Calculated properties

Task: estimate the SevenNet-l3i5 (machine-learned potential) result for Zr₂Te in P3̄m1, no. 164.
Answer: min. optical phonon freq. at Γ (imag. as negative) 102.3 cm^-1

Q: What does r2SCAN meta-GGA give for ordered In₀.₂Ga₀.₂Al₀.₆N in R3m, no. 160?
A: The min. optical phonon freq. at Γ (imag. as negative) is 74.87 cm^-1, the κl,avg (300 K) is 81.52 W/(m·K), the in-plane (⊥ c) lattice thermal conductivity at 300 K is 108.6 W/(m·K) and the isotropic average of the lattice thermal conductivity tensor at 300 K in the absence of isotopic disorder is 85.51 W/(m·K).

Task: estimate the Stillinger-Weber (force field) result for ordered Cd₀.₈Hg₀.₂S in I4̄m2, no. 119.
Answer: min. optical phonon freq. at Γ (imag. as negative) 58.13 cm^-1

Q: What does r2SCAN meta-GGA give for MoW3 in Immm (+2% biaxial strain in the (010) plane)?
A: The min. optical phonon freq. at Γ (imag. as negative) is 114.3 cm^-1.

Task: estimate the GGA-PBEsol result for LiGeP in P3m1, no. 156.
Answer: min. optical phonon freq. at Γ (imag. as negative) 143.5 cm^-1, ε∞ (isotropic average) 12.20 and direction-averaged n(0) 3.492

Task: estimate the vdW-DF3-opt2 result for CaHOF in R3m.
Answer: min. optical phonon freq. at Γ (imag. as negative) 237.5 cm^-1

Task: estimate the AM05 result for Li₃Sn in Fm3̄m, no. 225 (at 3 GPa).
Answer: min. optical phonon freq. at Γ (imag. as negative) 256.0 cm^-1

Q: What does HSE06 hybrid DFT give for W₂GaC in P6₃/mmc, no. 194?
A: The min. optical phonon freq. at Γ (imag. as negative) is 59.03 cm^-1.

Task: estimate the GGA-PBEsol result for Au2ZnSiSe2S2 in C2 (on the lattice of Ag2ZnSiSe2S2).
Answer: min. optical phonon freq. at Γ (imag. as negative) -28.10 cm^-1

Q: What does PET-OMat-S (machine-learned potential) give for Ti₃Co₂RuSi₃ in Cm, no. 8?
A: The min. optical phonon freq. at Γ (imag. as negative) is 106.2 cm^-1.

Task: estimate the rVV10 result for TiMoS₂Te₂ in P3m1, no. 156.
Answer: min. optical phonon freq. at Γ (imag. as negative) 22.41 cm^-1

Q: What does r2SCAN meta-GGA give for ordered MnIn₀.₅Ga₀.₅ in P4/mmm, no. 123 (on the lattice of Ti2InGa)?
A: The min. optical phonon freq. at Γ (imag. as negative) is 74.66 cm^-1.

Q: What does r2SCAN meta-GGA give for TaWMo₄ in Cmmm, no. 65 (-3% biaxial strain in the (010) plane, other dimensions held)?
A: The min. optical phonon freq. at Γ (imag. as negative) is 152.9 cm^-1.

Task: estimate the r2SCAN meta-GGA result for Ag₂ZnIn in Cmmm, no. 65.
Answer: min. optical phonon freq. at Γ (imag. as negative) 20.84 cm^-1

Task: estimate the r2SCAN+D3(BJ) result for Ba₂TlIO₆ in R3̄, no. 148.
Answer: min. optical phonon freq. at Γ (imag. as negative) 64.35 cm^-1, ε∞ (isotropic average) 4.380, direction-averaged n(0) 2.093 and ne − no -0.059

Q: What does GGA-PBEsol give for MgTiIrPt in I4̄m2, no. 119?
A: The min. optical phonon freq. at Γ (imag. as negative) is 122.1 cm^-1, the phonon-induced electrical resistivity parallel to the basal plane at 300 K is 73.03 μΩ cm, the phonon-limited electrical resistivity ρc at 300 K is 3.795 μΩ cm, the e-ph coupling constant is 0.169 and the electron MFP at 300 K is 15.45 nm.

Task: estimate the MACE-MPA-0 (machine-learned potential) result for LiIrSSe in R3m, no. 160.
Answer: min. optical phonon freq. at Γ (imag. as negative) -97.92 cm^-1

Q: What does r2SCAN meta-GGA give for LaAlSi in P6̄m2, no. 187?
A: The min. optical phonon freq. at Γ (imag. as negative) is 95.09 cm^-1.

Task: estimate the HSE06 hybrid DFT result for Zr₂Zn₂GaGe in P6̄m2, no. 187.
Answer: min. optical phonon freq. at Γ (imag. as negative) 75.36 cm^-1

Task: estimate the HSE06 hybrid DFT result for Mg₂CuAl in Amm2, no. 38.
Answer: min. optical phonon freq. at Γ (imag. as negative) 108.2 cm^-1

Task: estimate the MACE-MPA-0 (machine-learned potential) result for Pd₄Ni₃Ga in I4/mmm, no. 139.
Answer: min. optical phonon freq. at Γ (imag. as negative) 101.8 cm^-1

Task: estimate the PET-OMAD-S (machine-learned potential) result for scandium(III) phosphate (ScPO₄) in Cmmm, no. 65.
Answer: min. optical phonon freq. at Γ (imag. as negative) 164.3 cm^-1

Q: What does GGA-PBEsol give for ordered MgS₀.₂Se₀.₈ in Immm, no. 71 (at 2 GPa)?
A: The min. optical phonon freq. at Γ (imag. as negative) is 89.89 cm^-1, the κl,avg (300 K) is 8.241 W/(m·K) and the isotropic average of the lattice thermal conductivity tensor at 300 K in the absence of isotopic disorder is 8.417 W/(m·K).

Q: What does GGA-PBEsol give for MnCoTe in F4̄3m, no. 216 (-1.5% uniaxial strain along [111])?
A: The min. optical phonon freq. at Γ (imag. as negative) is 186.9 cm^-1.